Computed values

We ran DFT-r2SCAN on VNiGa2 (space group P4/mmm) and found that its unscreened plasma energy of the conduction electrons is 3.26 eV, its lowest principal unscreened plasma frequency is 3.19 eV, its lowest plasmon energy is 16.55 eV, its solar energy absorption of an opaque layer is 43 %, its fraction of daylight transmitted by a 10-nm-thick film is 17 % and its hyperbolic spectral bandwidth Δ(ħω) is 0.00 eV.
When ZrPtZn3 (space group P21/m) is calculated with DFT-r2SCAN, the unscreened plasma energy of the conduction electrons is 4.11 eV, the lowest principal unscreened plasma frequency is 3.55 eV, the lowest plasmon energy is 14.47 eV, the −ε_1/ε_2 at 633 nm is 0.02, the solar energy absorption of an opaque layer is 43 % and the fraction of daylight transmitted by a 10-nm-thick film is 26 %.